Task: estimate the r²SCAN+rVV10 result for Gd2SiAt2 in P-3m1.
Answer: zz component of the Gd electric-field-gradient tensor in its principal axis system 0.134 ×10²¹ V/m², Gd quadrupolar asymmetry parameter ηQ 0.83, Gd quadrupolar coupling magnitude 4.11 MHz, Gd NQR frequency ν_NQR (highest line) 2.28 MHz, zz component of the Si electric-field-gradient tensor in its principal axis system -0.018 ×10²¹ V/m² and Si quadrupolar asymmetry parameter ηQ 0.37

Task: estimate the r2SCAN result for NaLi₃Mg₄F₁₂ in Im3̄.
Answer: zz component of the Na electric-field-gradient tensor in its principal axis system 0.00 ×10²¹ V/m², zz component of the Li electric-field-gradient tensor in its principal axis system 0.32 ×10²¹ V/m², Li quadrupolar asymmetry parameter ηQ 0.10, Li quadrupolar coupling magnitude 0.305 MHz, Li NQR frequency ν_NQR (highest line) 0.153 MHz and zz component of the Mg electric-field-gradient tensor in its principal axis system 0.083 ×10²¹ V/m²

Q: What does r2SCAN give for TiRh₆Ir in Fm3̄m?
A: The zz component of the Ti electric-field-gradient tensor in its principal axis system is 0.00 ×10²¹ V/m², the zz component of the Rh electric-field-gradient tensor in its principal axis system is -1.81 ×10²¹ V/m², the Rh quadrupolar asymmetry parameter ηQ is 0.72 and the zz component of the Ir electric-field-gradient tensor in its principal axis system is 0.00 ×10²¹ V/m².

Q: What does r2SCAN give for Ca₂Pt₆Sb in C2/m?
A: The zz component of the Ca electric-field-gradient tensor in its principal axis system is 1.04 ×10²¹ V/m², the Ca quadrupolar asymmetry parameter ηQ is 0.05, the Ca quadrupolar coupling magnitude is 1.02 MHz, the Ca NQR frequency ν_NQR (highest line) is 0.219 MHz, the zz component of the Sb electric-field-gradient tensor in its principal axis system is -11.1 ×10²¹ V/m² and the Sb quadrupolar asymmetry parameter ηQ is 0.28.

Q: What does r²SCAN+rVV10 give for Hg2OCl in C2/c?
A: The zz component of the O electric-field-gradient tensor in its principal axis system is -12.0 ×10²¹ V/m², the O quadrupolar asymmetry parameter ηQ is 0.39, the O quadrupolar coupling magnitude is 7.45 MHz, the O NQR frequency ν_NQR (highest line) is 2.17 MHz, the zz component of the Cl electric-field-gradient tensor in its principal axis system is 12.4 ×10²¹ V/m² and the Cl quadrupolar asymmetry parameter ηQ is 0.39.

Task: estimate the r2SCAN result for Ba₂Cu₄Sb₃As in P4̄m2.
Answer: zz component of the Ba electric-field-gradient tensor in its principal axis system 1.77 ×10²¹ V/m², Ba quadrupolar asymmetry parameter ηQ 0.31, Ba quadrupolar coupling magnitude 10.1 MHz, Ba NQR frequency ν_NQR (highest line) 5.12 MHz, zz component of the As electric-field-gradient tensor in its principal axis system -20.9 ×10²¹ V/m² and As quadrupolar asymmetry parameter ηQ 0.00

Task: estimate the r2SCAN result for DyHoO2Te in P21/m.
Answer: zz component of the Te electric-field-gradient tensor in its principal axis system 5.24 ×10²¹ V/m² and Te quadrupolar asymmetry parameter ηQ 0.69

Q: What does r²SCAN+U give for K₃Sr₂PuO₆ in C2/m?
A: The zz component of the Sr electric-field-gradient tensor in its principal axis system is 8.37 ×10²¹ V/m², the Sr quadrupolar asymmetry parameter ηQ is 0.02, the Sr quadrupolar coupling magnitude is 61.7 MHz and the Sr NQR frequency ν_NQR (highest line) is 10.3 MHz.

Q: What does r2SCAN give for Sr₂Au₄Ga₃Sn in P4̄m2?
A: The zz component of the Sr electric-field-gradient tensor in its principal axis system is 1.65 ×10²¹ V/m², the Sr quadrupolar asymmetry parameter ηQ is 0.31, the Sr quadrupolar coupling magnitude is 12.2 MHz, the Sr NQR frequency ν_NQR (highest line) is 2.01 MHz, the zz component of the Sn electric-field-gradient tensor in its principal axis system is -11.6 ×10²¹ V/m² and the Sn quadrupolar asymmetry parameter ηQ is 0.00.

Q: What does r2SCAN give for Ca₂CuAg₃ in Fmmm?
A: The zz component of the Cu electric-field-gradient tensor in its principal axis system is 3.50 ×10²¹ V/m², the Cu quadrupolar asymmetry parameter ηQ is 0.00, the Cu quadrupolar coupling magnitude is 18.6 MHz and the Cu NQR frequency ν_NQR (highest line) is 9.30 MHz.

Task: estimate the r2SCAN result for Sc₃Ni₂In₄ in P6̄.
Answer: zz component of the Sc electric-field-gradient tensor in its principal axis system 0.97 ×10²¹ V/m², Sc quadrupolar asymmetry parameter ηQ 0.41, Sc quadrupolar coupling magnitude 5.18 MHz and Sc NQR frequency ν_NQR (highest line) 1.09 MHz

Q: What does r2SCAN give for LaNi2SnSb in P4/nmm?
A: The zz component of the La electric-field-gradient tensor in its principal axis system is 1.09 ×10²¹ V/m², the La quadrupolar asymmetry parameter ηQ is 0.00, the La quadrupolar coupling magnitude is 5.43 MHz, the La NQR frequency ν_NQR (highest line) is 1.16 MHz, the zz component of the Sn electric-field-gradient tensor in its principal axis system is 1.42 ×10²¹ V/m² and the Sn quadrupolar asymmetry parameter ηQ is 0.00.

Task: estimate the r²SCAN+rVV10 result for CsYIn₂Br₆ in R3.
Answer: zz component of the Cs electric-field-gradient tensor in its principal axis system 7.20 ×10²¹ V/m², Cs quadrupolar asymmetry parameter ηQ 0.00, Cs quadrupolar coupling magnitude 0.597 MHz, Cs NQR frequency ν_NQR (highest line) 0.128 MHz, zz component of the Y electric-field-gradient tensor in its principal axis system -0.52 ×10²¹ V/m² and Y quadrupolar asymmetry parameter ηQ 0.00

Q: What does r²SCAN+rVV10 give for KLiReBr₆ in P3̄1c?
A: The zz component of the K electric-field-gradient tensor in its principal axis system is -0.89 ×10²¹ V/m², the K quadrupolar asymmetry parameter ηQ is 0.00, the K quadrupolar coupling magnitude is 1.30 MHz, the K NQR frequency ν_NQR (highest line) is 0.649 MHz, the zz component of the Li electric-field-gradient tensor in its principal axis system is 0.012 ×10²¹ V/m² and the Li quadrupolar asymmetry parameter ηQ is 0.04.

Q: What does r²SCAN+rVV10 give for C₁₀H₁₀Br₂Cl₆N₂Sn in P2₁/c?
A: The zz component of the N electric-field-gradient tensor in its principal axis system is 2.63 ×10²¹ V/m², the N quadrupolar asymmetry parameter ηQ is 0.80, the N quadrupolar coupling magnitude is 1.30 MHz, the N NQR frequency ν_NQR (highest line) is 1.23 MHz, the zz component of the Sn electric-field-gradient tensor in its principal axis system is 3.32 ×10²¹ V/m² and the Sn quadrupolar asymmetry parameter ηQ is 0.33.

Task: estimate the r2SCAN result for Sc₂GeN in R3̄m.
Answer: zz component of the Sc electric-field-gradient tensor in its principal axis system 0.26 ×10²¹ V/m², Sc quadrupolar asymmetry parameter ηQ 0.00, Sc quadrupolar coupling magnitude 1.38 MHz, Sc NQR frequency ν_NQR (highest line) 0.295 MHz, zz component of the Ge electric-field-gradient tensor in its principal axis system -24.1 ×10²¹ V/m² and Ge quadrupolar asymmetry parameter ηQ 0.00

Task: estimate the r2SCAN result for BaRhPdSb2 in P4/nmm.
Answer: zz component of the Pd electric-field-gradient tensor in its principal axis system -1.45 ×10²¹ V/m², Pd quadrupolar asymmetry parameter ηQ 0.00, Pd quadrupolar coupling magnitude 23.2 MHz and Pd NQR frequency ν_NQR (highest line) 6.95 MHz

Task: estimate the r2SCAN result for Sr₂Au₄Sn₃Sb in P4̄m2.
Answer: zz component of the Sr electric-field-gradient tensor in its principal axis system 1.26 ×10²¹ V/m², Sr quadrupolar asymmetry parameter ηQ 0.42, Sr quadrupolar coupling magnitude 9.30 MHz, Sr NQR frequency ν_NQR (highest line) 1.53 MHz, zz component of the Sb electric-field-gradient tensor in its principal axis system -12.6 ×10²¹ V/m² and Sb quadrupolar asymmetry parameter ηQ 0.00

Q: What does r2SCAN give for LaFeCoGe₂ in I4̄m2?
A: The zz component of the Co electric-field-gradient tensor in its principal axis system is -0.30 ×10²¹ V/m², the Co quadrupolar asymmetry parameter ηQ is 0.03, the Co quadrupolar coupling magnitude is 3.03 MHz, the Co NQR frequency ν_NQR (highest line) is 0.649 MHz, the zz component of the Ge electric-field-gradient tensor in its principal axis system is 10.3 ×10²¹ V/m² and the Ge quadrupolar asymmetry parameter ηQ is 0.32.

Task: estimate the r2SCAN result for Na2MnCr2Se6 in C2/m.
Answer: zz component of the Na electric-field-gradient tensor in its principal axis system -0.40 ×10²¹ V/m², Na quadrupolar asymmetry parameter ηQ 0.17, Na quadrupolar coupling magnitude 1.02 MHz, Na NQR frequency ν_NQR (highest line) 0.510 MHz, zz component of the Mn electric-field-gradient tensor in its principal axis system -1.18 ×10²¹ V/m² and Mn quadrupolar asymmetry parameter ηQ 0.66

Q: What does r²SCAN+rVV10 give for Rb₂B₂S₇ in C2/c?
A: The zz component of the Rb electric-field-gradient tensor in its principal axis system is 1.98 ×10²¹ V/m², the Rb quadrupolar asymmetry parameter ηQ is 0.34, the Rb quadrupolar coupling magnitude is 6.40 MHz, the Rb NQR frequency ν_NQR (highest line) is 3.26 MHz, the zz component of the B electric-field-gradient tensor in its principal axis system is -0.23 ×10²¹ V/m² and the B quadrupolar asymmetry parameter ηQ is 0.94.

Task: estimate the r²SCAN+rVV10 result for Rb₄TlSbCl₁₂ in P4/mmm.
Answer: zz component of the Sb electric-field-gradient tensor in its principal axis system -0.89 ×10²¹ V/m², Sb quadrupolar asymmetry parameter ηQ 0.00, Sb quadrupolar coupling magnitude 11.7 MHz and Sb NQR frequency ν_NQR (highest line) 3.50 MHz

Q: What does r2SCAN give for Ca₂ScTcO₆ in P2₁/c?
A: The zz component of the Ca electric-field-gradient tensor in its principal axis system is -2.07 ×10²¹ V/m², the Ca quadrupolar asymmetry parameter ηQ is 0.11, the Ca quadrupolar coupling magnitude is 2.04 MHz, the Ca NQR frequency ν_NQR (highest line) is 0.436 MHz, the zz component of the Sc electric-field-gradient tensor in its principal axis system is -1.34 ×10²¹ V/m² and the Sc quadrupolar asymmetry parameter ηQ is 0.88.

Task: estimate the r2SCAN result for Y₆VO₁₂ in R3̄.
Answer: zz component of the Y electric-field-gradient tensor in its principal axis system -9.24 ×10²¹ V/m², Y quadrupolar asymmetry parameter ηQ 0.49, zz component of the V electric-field-gradient tensor in its principal axis system 2.89 ×10²¹ V/m², V quadrupolar asymmetry parameter ηQ 0.00, V quadrupolar coupling magnitude 3.63 MHz and V NQR frequency ν_NQR (highest line) 0.778 MHz